{"compound": "RaZnOS", "space_group": "Cmcm, orthorhombic", "method": "DFT-r2SCAN", "conduction-band effective mass [mₑ]": 0.24}
{"compound": "antiperovskite Mn₃SnN", "space_group": "Pm3̄m, cubic", "method": "DFT-r2SCAN", "second-order elastic constant C11 [GPa]": 154, "second-order elastic constant C12 [GPa]": 58.5, "second-order elastic constant C44 [GPa]": 69.4}
{"compound": "KCdPuBr₆", "space_group": "P3̄1c, trigonal", "method": "r2SCAN+U", "nearest-neighbour Cd–Br distance [angstrom]": 2.79, "nearest-neighbour Pu–Br distance [angstrom]": 2.89, "nearest-neighbour K–Br distance [angstrom]": 3.30}
{"compound": "tetragonal Ti₂N(110) on cubic GeTe(111)", "method": "r2SCAN+rVV10", "shortest interatomic distance across the interface [angstrom]": 2.51, "interfacial dipole energy [eV]": -0.87}
{"compound": "Pb3Zr2TiO9", "space_group": "Cm", "system": "holes", "method": "HSE06 with spin–orbit coupling", "(PF/τ)_max (600 K, abs(S) ≥ 100 μV/K) [×10¹⁰ W/(m K² s)]": 19}
{"compound": "Ba2CaMoO6", "space_group": "Fm-3m", "system": "O vacancy", "method": "r2SCAN with HSE06 band edges", "remark": "further charges may be stable; The perfect crystal gains by a distortion that a defect or a carrier set off in another calculation, so it is probably unstable at 0 K, and these numbers are for the undistorted form", "PL FWHM (300 K, hole capture, initial charge +1) [eV]": 0.62}
{"compound": "KSn4(PO4)3", "space_group": "R3c", "method": "DFT-r2SCAN", "linear pressure coefficient of Eg [meV/GPa]": -45.7, "computed change in band gap per unit volumetric strain [eV]": 0.70, "computed logarithmic volume derivative of the minimum direct bandgap [eV]": 0.70, "incompressibility K [GPa]": 15.4}
{"compound": "MgCr2Ge4O12", "space_group": "C2", "method": "r2SCAN+U", "electron occupation of the 2p subshell per oxygen atom": 5.1, "normalized first moment of the occupied O 2p projected density of states about the VBM [eV]": -3.53}
{"compound": "hexagonal Ti₃Al(0001) on rhombohedral PdCoO₂(0001)", "method": "r2SCAN+rVV10", "interfacial work of separation [J/m^2]": 6.65, "shortest interatomic distance across the interface [angstrom]": 2.58, "contact potential difference V_CPD [eV]": -0.12}
{"compound": "SrSnO₃–Ba₀.₅Ca₀.₅HfO₃ heterointerface, pseudomorphic on SrSnO₃(001)", "method": "a dielectric-dependent hybrid with spin–orbit coupling", "remark": "this method failed a lab check: barrier for electrons", "conduction-band offset (second layer minus the first layer) [eV]": 1.882}
{"compound": "ZnHfN₂", "space_group": "P3m1, trigonal", "method": "DFT-r2SCAN", "BTE-calculated LTC along the a axis at 300 K using r2SCAN [W/(m K)]": 9.53, "κL along b at 300 K (r2SCAN, phonon BTE) [W/(m K)]": 9.53, "c-axis κ_lat at 300 K from first-principles Boltzmann transport (r²SCAN) [W/(m K)]": 7.36, "cutoff MFP giving half of the total lattice thermal conductivity at 300 K by the BTE with the r2SCAN meta-GGA [nm]": 35.6, "lattice contribution to the thermal conductivity at 300 K (directional average, single isotope per element, r2SCAN + BTE) [W/(m K)]": 8.92, "four-phonon (4ph) share of scattering among the phonons responsible for heat transport at 300 K from the Peierls–Boltzmann equation in r2SCAN [%]": 9.0}
{"compound": "cubic perovskite BaMoO₃", "space_group": "Pm3̄m, cubic", "system": "-1% uniaxial strain along [111]", "method": "SG4", "lowest zone-center optical phonon frequency (negative if imaginary) [1/cm]": 136.2}
{"compound": "Y2Zn6In", "space_group": "P-3m1", "method": "DFT-r2SCAN", "volume [Å3/atom]": 19}
{"compound": "LaPdAuSn", "space_group": "P6₃mc, hexagonal", "method": "DFT-r2SCAN", "nearest-neighbour Pd–Sn distance [angstrom]": 2.80, "nearest-neighbour Au–Sn distance [angstrom]": 2.89, "nearest-neighbour La–Au distance [angstrom]": 3.14}
{"compound": "Ba3Rh2MoO9", "space_group": "P63/mmc", "method": "DFT-r2SCAN", "mh (∥ ab) [mₑ]": 4.3, "m*h,∥c [mₑ]": 2.3}
{"compound": "LaVN₃", "space_group": "P1, triclinic", "method": "DFT-r2SCAN", "avg. Bader charge (La) [e]": 1.99, "avg. Bader charge (V) [e]": 1.85, "avg. Bader charge (N) [e]": -1.28}